Simulation summary

With r2SCAN+rVV10, we obtain for Nb6C5(110)/Sr2ZnN2(001) (remark: this method failed a lab check: work of separation) a work of separation of 1.90 J/m².

With r2SCAN+rVV10, we obtain for Im-3m Nb(110) on P-3m1 CaMg2As2(0001), fit 3 (remark: this method failed a lab check: work of separation) a work of separation of 1.55 J/m².

Calculations on CaO(100)/La2SiO5(10-1), fit 2 with r2SCAN+rVV10 yield a work of separation of 0.697 J/m², a shortest distance across of 2.29 Å and an interface dipole of -0.983 eV.

With r2SCAN+rVV10, we obtain for NbFeSb(100)/RuP2(101) a work of separation of 3.45 J/m², a shortest distance across of 2.16 Å and an interface dipole of -1.47 eV.

Calculations on F-43m AlSb(110) on Pmn21 Cu2MgSiS4(010) with r2SCAN+rVV10 yield a work of separation of 0.61 J/m², a shortest distance across of 2.49 Å and an interface dipole of 0.17 eV.

With r2SCAN+rVV10, we obtain for P63mc InN(11-20) on Amm2 BaTiO3(010) a work of separation of 1.28 J/m², a shortest distance across of 2.09 Å and an interface dipole of 0.599 eV.

With r2SCAN+rVV10, we obtain for a Sr(111) coating on C(111) (diamond type) (remark: this method failed its lab check) a work of separation of 1.53 J/m², a work of adhesion (at most twice the metal's surface energy) of 0.86 J/m² and a contact angle of 0 degrees.

Calculations on Rh(111)/Ir(111) with r2SCAN+rVV10 yield a work of separation of 5.72 J/m², a shortest distance across of 2.68 Å and a contact potential of -0.425 eV.